First-principles data

| compound | space group | method | result |
|---|---|---|---|
| YCoGa5 | P4/mmm | mBEEF | conventional cell volume (Z = 1) 117.7 Å³; volume per atom 16.82 Å³ |
| Ca3AuZn2 | P4/mmm | r²SCAN | unit cell volume (6 atoms) 144.2 Å³ |
| Ra11VO13 | P4/mmm | r2SCAN+U | unit cell volume (50 atoms) 1074 Å³ |
| barium lead titanium oxide BaPbTi2O6 | P4/mmm | SevenNet-0 (machine-learned potential) | unit cell volume 128.3 Å³; number of formula units Z 1 |
| FePt intermetallic | R-3m | GGA-PBE | volume of the conventional unit cell (hexagonal axes, Z = 3) 84.55 Å³ |
| Nb6PtAu intermetallic | Pm-3 | LDA | unit cell volume 133.7 Å³; number of formula units Z 1 |
| La2 O2 Te1 | P-3m1 | HSE | volume of the unit cell (Z = 1) 112.2 Å³ |
| zirconium sulfide ZrS2 | P42/nmc | GFN1-xTB (tight binding) | volume of the conventional unit cell (6 atoms) 125.8 Å³ |
| copper aluminum sulfide CuAlS2 | P42/m | optB88-vdW | cell volume (8 atoms) 187.8 Å³; volume per atom 23.48 Å³ |
| barium indium lead hydride BaInPbH | P3m1 | r2SCAN+rVV10 | unit cell volume (4 atoms) 108.2 Å³; volume per atom 27.04 Å³ |
| spinel ZnCr2S4 | Fd-3m | r2SCAN+D4 | unit cell volume (56 atoms) 988.4 Å³ |
| Y3U2Ru4 intermetallic | C2/m | r²SCAN | cell volume (18 atoms) 398.3 Å³ |
| Ba3HfTiSnO9 | P3m1 | MACE-MPA-0+D3(BJ) (machine-learned potential) | cell volume V 208.3 Å³; number of formula units Z 1 |
| lead yttrium oxide Pb2Y2O7 | Fd-3m | r2SCAN+rVV10 | cell volume (Z = 8) 1206 Å³ |
| calcium lanthanum germanide CaLaGe3 | Cmcm | r²SCAN | unit-cell volume (20 atoms) 504.6 Å³ |
| ordered Ge0.25Si0.75H | Pm | r²SCAN | unit cell volume (8 atoms) 141.0 Å³ |
| MgSc2Ir intermetallic | P4/mmm | GGA-PBEsol | cell volume 79.69 Å³; number of formula units Z 1 |
| cubic KNbO3 | - | CHGNet 0.3.0 (machine-learned potential) | unit-cell volume (Z = 1) 66.80 Å³; volume per atom 13.36 Å³ |
| Al2 Ga3 N2 P3 | R3m | r2SCAN-L | volume of the unit cell (hexagonal axes) 498.0 Å³; number of formula units Z 3 |
| N8 Si3 Sn3 | Pm | PET-OMat-S (machine-learned potential) | volume of the conventional unit cell 190.1 Å³; number of formula units Z 1 |
| B2 ScZn | Pm-3m | r²SCAN | unit cell volume (Z = 1) 36.96 Å³; volume per atom 18.48 Å³ |
| Br2 Ca1 Hg1 O1 | P21/m | r2SCAN+rVV10 | volume of the unit cell (10 atoms) 246.3 Å³; volume per atom 24.63 Å³ |
| Mg1 Rb2 S1 Te2 Zn1 | Cm | GGA-PBEsol | cell volume 445.7 Å³; number of atoms in the cell 14 |
| F1 Nb1 P1 | P-6m2 | PBE+D3(BJ) | unit cell volume (6 atoms) 92.36 Å³ |
| Nb3W4Mo intermetallic | P4/mmm | PET-OMat-S (machine-learned potential) | volume of the unit cell 134.6 Å³; number of atoms in the cell 8 |
| ordered Hf0.5Zr0.5Tc | Fm-3m | r²SCAN | conventional cell volume 277.6 Å³; number of atoms in the cell 16; volume per atom 17.35 Å³ |
| S1 Se1 Sn1 | P3m1 | PBE+D3(BJ) | unit cell volume (Z = 2) 143.8 Å³; volume per atom 23.96 Å³ |
| As2 Se5 | C2/m | rev-vdW-DF2 | conventional cell volume 352.1 Å³; number of atoms in the cell 14; volume per atom 25.15 Å³ |
| Mg2CoZn3 intermetallic | R-3m | r2SCAN+rVV10 | unit cell volume (hexagonal axes) 264.3 Å³; number of atoms in the cell 18; volume per atom 14.68 Å³ |
| MgB2C2 | Pnnm | r2SCAN+rVV10 | cell volume (10 atoms) 91.30 Å³ |
| Li2Pt | P63/mmc | MACE-MPA-0 (machine-learned potential) | unit cell volume 82.16 Å³; number of atoms in the cell 6; volume per atom 13.69 Å³ |
| Li1 N1 O3 | R32 | HSE | unit-cell volume (hexagonal axes) 153.8 Å³; number of atoms in the cell 15; volume per atom 10.25 Å³ |